DFT results

With r2SCAN, we obtain for AuCuPtSc (I4̄m2, No. 119) a DOS(EF) (with SOC) of 0.37 per eV per atom.
Calculations on BaIrP (Cmce) with r2SCAN yield a DOS(EF) (with SOC) of 0.32 per eV per atom.
With r2SCAN, we obtain for Co₃Ir₄Rh (Pmma, No. 51) a DOS(EF) (with SOC) of 0.98 per eV per atom and a spin-orbit-corrected cohesive energy E_coh of 5.54 eV/atom.
Calculations on TaW2MoB4 (Pmm2) with r2SCAN yield a DOS(EF) (with SOC) of 0.33 per eV per atom.
With r2SCAN, we obtain for Au₉Ca₂SnZn₂ (C222, No. 21) a DOS(EF) (with SOC) of 0.39 per eV per atom.
With r2SCAN, we obtain for Al₃AuY₃ (C2/m, No. 12) a DOS(EF) (with SOC) of 0.62 per eV per atom.
With r2SCAN, we obtain for Ni8Ir2Zn (C2/m) a DOS(EF) (with SOC) of 0.99 per eV per atom and a spin-orbit-corrected cohesive energy E_coh of 4.65 eV/atom.
Calculations on K₃Np₃Se₈Sn (R3̄m, No. 166) with r2SCAN+rVV10 yield a DOS(EF) (with SOC) of 0.42 per eV per atom.
Calculations on BCl₄Dy₂IY₂ (C2/m, No. 12) with r2SCAN+rVV10 yield a DOS(EF) (with SOC) of 0.37 per eV per atom.
Calculations on B₂N₃Th₃ (Cmmm, No. 65) with r2SCAN yield a DOS(EF) (with SOC) of 0.31 per eV per atom.
With r2SCAN+rVV10, we obtain for Au₂Bi₂Ca (P2₁/m, No. 11) a DOS(EF) (with SOC) of 0.21 per eV per atom.
Calculations on MoNiPdPt (P4mm) with r2SCAN yield a DOS(EF) (with SOC) of 0.71 per eV per atom.
With r2SCAN, we obtain for GeIr₄La₂P₃ (P4̄m2, No. 115) a DOS(EF) (with SOC) of 0.49 per eV per atom.
With r2SCAN, we obtain for Au₄CuSi₃Sr₂ (P4̄m2, No. 115) a DOS(EF) (with SOC) of 0.33 per eV per atom.
Calculations on Ga₅Ir₆Zr (Cmmm, No. 65) with r2SCAN yield a DOS(EF) (with SOC) of 0.24 per eV per atom.
With r2SCAN, we obtain for NiPt₃Ti (C2/m, No. 12) a DOS(EF) (with SOC) of 0.72 per eV per atom and a spin-orbit-corrected cohesive energy E_coh of 5.58 eV/atom.
Calculations on Ca₅OSb₃ (I4/mcm, No. 140) with r2SCAN+rVV10 yield a DOS(EF) (with SOC) of 0.32 per eV per atom.
With r2SCAN, we obtain for CaEuRh2Sn4 (Amm2) a DOS(EF) (with SOC) of 0.53 per eV per atom.
Calculations on CaYNi4Sn2 (P-6m2) with r2SCAN yield a DOS(EF) (with SOC) of 0.62 per eV per atom.
With r2SCAN+rVV10, we obtain for Np₂Te₆ThTl₃ (C2/m, No. 12) a DOS(EF) (with SOC) of 0.36 per eV per atom.
With r2SCAN, we obtain for Nb₁₂Sn₃Zn (Pmmm, No. 47) a DOS(EF) (with SOC) of 1.44 per eV per atom.
Calculations on Ag₃Cl₂F₆Pu (P1̄, No. 2) with r2SCAN yield a DOS(EF) (with SOC) of 0.34 per eV per atom.
With r2SCAN, we obtain for CaCoIrGe2 (I-4m2) a DOS(EF) (with SOC) of 0.31 per eV per atom.
With r2SCAN, we obtain for PtSrZn (P4/nmm, No. 129) a DOS(EF) (with SOC) of 0.24 per eV per atom.